Simulation summary

Q: What does N12 give for BeCd$_3$Se$_4$ (space group I$\bar{4}$2m)?
A: The average electron effective mass is 0.11 mₑ.

Task: estimate the r2SCAN meta-GGA result for Au$_2$GaBi$_2$ (space group C2/m).
Answer: Im ε$_{inter}$ at ħω = 3 eV 12 and Im ε$_{inter}$ at ħω = 5 eV 4.7

Task: estimate the EAM (force field) result for Fe2CoPt2Ni (space group P4mm).
Answer: lowest q = 0 optical phonon frequency ν$_{opt}$ (minus sign if imaginary) 67.02 cm-1

Task: estimate the r2SCAN+D3(BJ) result for an ultrathin sheet of NaTaBr$_6$ (space group C2/m) (2 layers).
Answer: cleavage energy 0.22 J/m2

Task: estimate the BEEF-vdW result for YGa$_2$Ge$_2$ (space group I4/mmm).
Answer: density of states N(E) averaged over approximately E$_F$ ± 0.2 eV 0.356 states/eV per atom

Task: estimate the r2SCAN+rVV10 result for 62.3ZnO-15Al$_2$O$_3$-18GeO$_2$-4.8In$_2$O$_3$ glass (mol%) (remark: a learned potential made the glass; this method failed its lab check; its conductivities tend to be low).
Answer: k$_{AF}$ (T = 300 K) 0.753 W/m·K and thermal diffusivity α at 300 K 0.300 mm²/s

Q: What does r2SCAN meta-GGA give for Ti3MoIn2 (space group Cmmm)?
A: The average volume per atom is 17.8 Å³/atom.

Q: What does r2SCAN+rVV10 give for C$_{10}$H$_{10}$MnN$_8$O$_6$ (space group P$\bar{1}$)?
A: The energy above the ground-state hull is 162 meV/atom, the cohesion energy is 5.01 eV/atom and the density ρ is 1.92 g/cm³.

Task: estimate the r2SCAN meta-GGA result for CaTa$_2$N$_4$ (space group Cmcm) (remark: has imaginary modes).
Answer: softest phonon mode frequency (negative if unstable) -131 cm-1, phonon cutoff frequency 892 cm-1 and highest LO phonon frequency at Γ 892 cm-1

Q: What does Stillinger-Weber (force field) give for Cd$_2$Zn$_3$S$_3$Se$_2$ (space group Imm2)?
A: The lowest q = 0 optical phonon frequency ν$_{opt}$ (minus sign if imaginary) is 54.64 cm-1.

Task: estimate the HSE06 hybrid DFT result for RaSiN$_2$ (space group Cmce).
Answer: calculated minimum direct energy gap 3.91 eV, calculated fundamental gap including spin–orbit effects 3.82 eV and calculated lowest direct bandgap including spin-orbit interaction 3.92 eV

Task: estimate the HSE06 hybrid DFT result for C$_{\mathrm{O}}$ in y-Y$_2$Si$_2$O$_7$ (site 2e at 0.99 0.25 0.34) (remark: further charges may be stable).
Answer: (1−/2−) CTL above the VBM 4.33 eV and (1−/2−) CTL below the CBM 2.74 eV

Q: What does r2SCAN+rVV10 give for RbSn$_2$Cl$_5$ (space group I4/mcm)?
A: The mean Bader basin volume V$_{Bader}$ of Rb is 26.5 Å³, the mean Bader basin volume V$_{Bader}$ of Sn is 21.9 Å³ and the mean Bader basin volume V$_{Bader}$ of Cl is 30.8 Å³.

Task: estimate the r2SCAN+U+rVV10 result for CsMnFeCl6 (space group P312).
Answer: site-resolved magnetic moment (Mn) 4.47 Bohr magnetons, site-resolved magnetic moment (Fe) -4.07 Bohr magnetons and site-resolved magnetic moment (Cl) -0.08 Bohr magnetons

Q: What does r2SCAN+rVV10 with HSE06 band edges give for NaCl (100) grown on Rb$_2$PtS$_2$ (011), lattice match 3?
A: The valence band offset (NaCl relative to Rb$_2$PtS$_2$) is -3.80 eV and the conduction band offset (NaCl relative to Rb$_2$PtS$_2$) is 0.471 eV.

Q: What does r2SCAN meta-GGA give for Mg2HfS4 (space group P4122)?
A: The B$_0$ is 72 GPa.

Q: What does r2SCAN meta-GGA give for RhCuAgZn (space group F$\bar{4}$3m)?
A: The Im ε$_{inter}$ at ħω = 0.5 eV is 35, the Im ε$_{inter}$ at ħω = 0.75 eV is 28, the Im ε$_{inter}$ at ħω = 1 eV is 27, the Im ε$_{inter}$ at ħω = 1.25 eV is 22, the Im ε$_{inter}$ at ħω = 1.5 eV is 20 and the Im ε$_{inter}$ at ħω = 2 eV is 15.

Task: estimate the PET-OMat-S (machine-learned potential) result for SrNiCu$_2$ (space group R3m).
Answer: B$_0$ 60 GPa

Q: What does r2SCAN meta-GGA give for MgSnN$_2$(110) (space group I$\bar{4}$2d) (6.8 Å film)?
A: The surface EA is 4.22 eV.

Q: What does r2SCAN+rVV10 give for Tm$_6$FeSb$_2$ (space group P$\bar{6}$2m)?
A: The plasma energy is 2.03 eV, the rms band velocity at the Fermi level is 2.61 ×10⁵ m/s, the resistivity–mean free path product (ρλ) is 33.4 ×10⁻¹⁶ Ω m², the ħω_p,min is 1.89 eV, the largest intraband plasma frequency is 2.29 eV and the resistivity–mean free path product along the best axis is 26.6 ×10⁻¹⁶ Ω m².

Q: What does r2SCAN meta-GGA give for RbK2AgF6 (space group P21/c)?
A: The average volume per atom is 18.3 Å³/atom.

Task: estimate the r2SCAN meta-GGA result for MgCu$_2$Ag (space group P3).
Answer: formation energy from the elements -0.08 eV/atom

Task: estimate the r2SCAN+rVV10 shifted to the HSE06 gap result for C$_{10}$H$_{22}$O$_4$ (space group P2$_1$/c).
Answer: threshold energy for direct absorption of 1 per micrometer 7.57 eV, calculated absorption onset energy minus bandgap 0.13 eV, threshold energy for direct absorption of 10 per micrometer 8.90 eV, direct absorption coefficient at 589 nm 0.00 per μm and η$_{max}$ of an ideal 0.5 μm thick solar cell (direct transitions only) 0.0 %

Task: estimate the r2SCAN with HSE06 band edges result for B$_{\mathrm{Si}}$ in pyrope (Mg$_3$Al$_2$Si$_3$O$_{12}$) (remark: further charges may be stable).
Answer: zero-phonon transition energy for electron capture by the q = 0 defect 5.31 eV, relaxation energy for electron capture in charge state 0 1.82 eV, average phonon energy for electron capture in charge state 0 83 meV, S (Huang–Rhys, lower bound) for e⁻ capture at q = 0 22.1, classical energy barrier to non-radiative electron capture by the defect in charge state 0 1.67 eV and PL peak position for radiative electron capture by the 0 charge state 3.49 eV